Simulation summary

| Crystal | Space group | Theory | Relative total energy (R3m phase taken as zero) [meV atom⁻¹] |
|---|---|---|---|
| ordered Cd0.5Zn0.5Te | I-42d, tetragonal | DFT (r2SCAN) | -17.96 |